Simulation summary

Within vdW-DF3-opt2, CsRhP (space group P4/nmm) is found to have a magnetic moment of 0.00 μB per formula unit. TiTaWC3 (space group Cmcm) was studied in r²SCAN, where its magnetic moment equals 0.00 μB per formula unit. beta-manganese dioxide (space group P42/mnm) was studied in r²SCAN+U+rVV10, where its magnetic moment equals 0.00 μB per formula unit. Within r²SCAN, Li2AgRhF8 (space group Cmmm) is found to have a magnetic moment of 0.00 μB per formula unit. Within r²SCAN, thorium sesquisulfide (Th2S3) (space group Pnma) is found to have a magnetic moment of 0.3 μB per formula unit. Within r²SCAN, Na8HgCd3Cl16 (space group Pm) is found to have a magnetic moment of 0.00 μB per formula unit. LaNb2O6 (space group Pnma) was studied in r²SCAN (remark: the magnetic order is undecided), where its magnetic moment equals 0.30 μB per formula unit. Within r²SCAN+U, Rb6MnInO6 (space group P2/m) is found to have a magnetic moment of 0.00 μB per formula unit. Within HSE06+D3, AuBr (space group P42/ncm) is found to have a magnetic moment of 0.00 μB per formula unit. calcium tungstate (CaWO4) (space group F-43m) was studied in HSE, where its magnetic moment equals 0.00 μB per formula unit. Within BLYP, TiAu3 (space group Pm-3m) is found to have a magnetic moment of 0.00 μB per formula unit. Within r²SCAN, MoSi2-type FeAl2 is found to have a magnetic moment of 0.00 μB per formula unit. Within r²SCAN+rVV10, SrYCuTe3 (space group Pnma) is found to have a magnetic moment of 0.00 μB per formula unit. Mg14CdMnO16 (space group P4/mmm) was studied in r²SCAN+U, where its magnetic moment equals 0.00 μB per formula unit. Within r²SCAN, La6PbBiO2 (space group Fm-3m) is found to have a magnetic moment of 0.00 μB per formula unit. Within r²SCAN, Sr4Co6SeO16 (space group Fmm2) is found to have a magnetic moment of 0.00 μB per formula unit.